DFT results

Formula	Symmetry	Theory	Total magnetic moment per atom [Bohr magnetons per atom]
Si2P6O3F2	P2	r2SCAN+rVV10	0.00